Simulation summary

- tetragonal Cr1 Mo4 Si3 (space group I4/mcm, #140): DFT-r2SCAN energy above the convex hull 0.0 meV atom⁻¹, cohesive energy (E_coh) 5.40 eV atom⁻¹, DOS at the Fermi level 0.45 per eV per atom, bare Sommerfeld coefficient 8.56 mJ/(mol K²), theoretical density 7.80 g/cm³
- orthorhombic Au3 La2 Y1 (space group Cmmm, #65): DFT-r2SCAN energy above the convex hull 64 meV atom⁻¹, cohesive energy (E_coh) 4.56 eV atom⁻¹, DOS at the Fermi level 0.73 per eV per atom, bare Sommerfeld coefficient 10.32 mJ/(mol K²), theoretical density 10.4 g/cm³, formation energy with SOC -0.879 eV atom⁻¹
- AgInS2 (space group P3m1): r2SCAN+rVV10 energy above the convex hull 112 meV atom⁻¹, cohesive energy (E_coh) 3.43 eV atom⁻¹, DOS at the Fermi level 0.14 per eV per atom, bare Sommerfeld coefficient 1.28 mJ/(mol K²), theoretical density 4.87 g/cm³ [measured: AgInS2 (chalcopyrite, I-42d): density = 5 g/cm³ (low-temperature form)]
- tetragonal Al1 Mo3 V4 (space group P4/mmm, #123): DFT-r2SCAN energy above the convex hull 42 meV atom⁻¹, cohesive energy (E_coh) 5.06 eV atom⁻¹, DOS at the Fermi level 0.55 per eV per atom, bare Sommerfeld coefficient 10.40 mJ/(mol K²), theoretical density 7.52 g/cm³
- Y4Ni3Au (space group Pmm2): DFT-r2SCAN energy above the convex hull 19 meV atom⁻¹, cohesive energy (E_coh) 4.73 eV atom⁻¹, DOS at the Fermi level 0.68 per eV per atom, bare Sommerfeld coefficient 12.88 mJ/(mol K²), theoretical density 7.19 g/cm³, formation energy with SOC -0.513 eV atom⁻¹
- La2CoGe2 (space group C2/m): DFT-r2SCAN energy above the convex hull 64 meV atom⁻¹, cohesive energy (E_coh) 4.77 eV atom⁻¹, DOS at the Fermi level 0.18 per eV per atom, bare Sommerfeld coefficient 2.10 mJ/(mol K²), theoretical density 6.75 g/cm³
- monoclinic Co1 Ge2 Ir1 (space group P21, #4), -0.8% strain applied along the [001] axis: PBEsol+DMFT electronic specific heat coefficient 1.924 mJ/(mol K²)
- Ti3Ni2Rh (space group P2/m): DFT-r2SCAN energy above the convex hull 44 meV atom⁻¹, cohesive energy (E_coh) 5.31 eV atom⁻¹, DOS at the Fermi level 0.85 per eV per atom, bare Sommerfeld coefficient 11.94 mJ/(mol K²), theoretical density 7.29 g/cm³
- trigonal Nb3 S5 Te1 (space group P31m, #157), constrained to the Zr3TeS5 lattice: PBEsol+DMFT electronic specific heat coefficient 27.819 mJ/(mol K²)
- trigonal Cr1 Er1 O6 Te1 (space group P-31c, #163): r2SCAN+U lattice vibrational entropy at 50 K 9.0 J/(mol K), lattice vibrational entropy at 100 K 36.0 J/(mol K), lattice vibrational entropy at 200 K 97.2 J/(mol K), lattice vibrational entropy at 298 K 154.8 J/(mol K), lattice vibrational entropy at 600 K 285.3 J/(mol K), lattice vibrational entropy at 1000 K 393.3 J/(mol K)
- hexagonal Ag1 Eu1 Sb1 (space group P63/mmc, #194): r2SCAN+rVV10 energy above the convex hull 0.0 meV atom⁻¹, cohesive energy (E_coh) 3.64 eV atom⁻¹, DOS at the Fermi level 0.16 per eV per atom, bare Sommerfeld coefficient 1.14 mJ/(mol K²), theoretical density 8.01 g/cm³, formation energy with SOC -0.856 eV atom⁻¹
- monoclinic Ba1 Mn1 Se4 Si1 (space group P21/m, #11): r2SCAN+rVV10 lattice vibrational entropy at 50 K 46.9 J/(mol K), lattice vibrational entropy at 100 K 114.8 J/(mol K), lattice vibrational entropy at 200 K 210.7 J/(mol K), lattice vibrational entropy at 298 K 273.7 J/(mol K), lattice vibrational entropy at 600 K 391.3 J/(mol K), lattice vibrational entropy at 1000 K 479.5 J/(mol K)
- tetragonal Br1 N1 Th1 (space group P4/nmm, #129): r2SCAN+rVV10 C_v(50 K) 23.4 J/(mol K), C_v(100 K) 41.7 J/(mol K), C_v(200 K) 57.3 J/(mol K), C_v(298 K) 64.8 J/(mol K), C_v(600 K) 71.7 J/(mol K), C_v(1000 K) 73.8 J/(mol K)
- rhombohedral Al1 B1 (space group R-3m, #166): DFT-PBEsol lowest ω_opt(Γ) (< 0 if imaginary) 174.8 cm-1, mean linear thermal expansivity at 300 K 11.15 ×10⁻⁶ K⁻¹, linear thermal expansion coefficient perpendicular to the c axis at 300 K 7.548 ×10⁻⁶ K⁻¹, linear expansion coefficient α_∥c at 300 K 18.36 ×10⁻⁶ K⁻¹, thermodynamic Grüneisen parameter γ_th at 300 K 1.661, isobaric heat capacity at 300 K 36.70 J/(mol K)
- ScAu2Sb (space group P4/mmm): DFT-r2SCAN energy above the convex hull 129 meV atom⁻¹, cohesive energy (E_coh) 3.88 eV atom⁻¹, DOS at the Fermi level 0.41 per eV per atom, bare Sommerfeld coefficient 3.88 mJ/(mol K²), theoretical density 11.71 g/cm³, formation energy with SOC -0.525 eV atom⁻¹
- monoclinic Cu1 La2 Se4 (space group P21/m, #11): r2SCAN+rVV10 energy above the convex hull 8 meV atom⁻¹, cohesive energy (E_coh) 5.10 eV atom⁻¹, DOS at the Fermi level 0.08 per eV per atom, bare Sommerfeld coefficient 1.26 mJ/(mol K²), theoretical density 6.35 g/cm³
- monoclinic Co2 Ni1 Pd6 (space group C2/m, #12): DFT-r2SCAN energy above the convex hull 16 meV atom⁻¹, cohesive energy (E_coh) 4.31 eV atom⁻¹, DOS at the Fermi level 0.75 per eV per atom, bare Sommerfeld coefficient 16.02 mJ/(mol K²), theoretical density 10.89 g/cm³
- hexagonal Ca1 Ga2 Pd3 (space group P6/mmm, #191): DFT-r2SCAN energy above the convex hull 11 meV atom⁻¹, cohesive energy (E_coh) 4.15 eV atom⁻¹, DOS at the Fermi level 0.21 per eV per atom, bare Sommerfeld coefficient 2.88 mJ/(mol K²), theoretical density 7.76 g/cm³
- cubic Co5 Ni1 Se8 (space group F-43m, #216): PBEsol+DMFT electronic specific heat coefficient 32.93 mJ/(mol K²)
- hexagonal Ca1 Ga6 Y2 (space group P6/mmm, #191): DFT-r2SCAN energy above the convex hull 16 meV atom⁻¹, cohesive energy (E_coh) 3.74 eV atom⁻¹, DOS at the Fermi level 0.37 per eV per atom, bare Sommerfeld coefficient 7.83 mJ/(mol K²), theoretical density 5.49 g/cm³
- orthorhombic O6 V1 Y3 (space group Cmc21, #36): r2SCAN+U lattice vibrational entropy at 50 K 10 J/(mol K), lattice vibrational entropy at 100 K 44 J/(mol K), lattice vibrational entropy at 200 K 127 J/(mol K), lattice vibrational entropy at 298 K 199 J/(mol K), lattice vibrational entropy at 600 K 353 J/(mol K), lattice vibrational entropy at 1000 K 475 J/(mol K)
- rhombohedral Mg3 Mn1 Rh3 (space group R-3m, #166): DFT-r2SCAN energy above the convex hull 51 meV atom⁻¹, cohesive energy (E_coh) 3.93 eV atom⁻¹, DOS at the Fermi level 0.41 per eV per atom, bare Sommerfeld coefficient 6.72 mJ/(mol K²), theoretical density 6.32 g/cm³
- Mg2ScO3 (space group Immm): r2SCAN, harmonic, at constant volume harmonic heat capacity at 298 K by r2SCAN 116.4 J/(mol K)
- tetragonal Ba1 Bi2 Pt2 (space group I4/mmm, #139): r2SCAN+rVV10 energy above the convex hull 75 meV atom⁻¹, cohesive energy (E_coh) 4.53 eV atom⁻¹, DOS at the Fermi level 0.45 per eV per atom, bare Sommerfeld coefficient 5.30 mJ/(mol K²), theoretical density 12.03 g/cm³, formation energy with SOC -0.551 eV atom⁻¹